Computed values

Crystal	Symmetry	Functional	Magnetic moment [μ_B/atom]
CaCoOS	Cmc21	TASK	0.00
β-Sr2CrO4	-	r²SCAN+U	0.00
Na5FeCl8	Cmmm	r²SCAN+U+rVV10	0.00
Mn2Co3Si	P63/mmc	hybrid DFT (HSE06)	2.21
SrCuZn(PO4)2	P-1	r²SCAN+U	0.00
tetragonal SrMoO4	-	r²SCAN+U	0.00
CsHg3	P63/mmc	r²SCAN+rVV10	0.00
Li4TiF7	Imm2	r²SCAN+U	0.08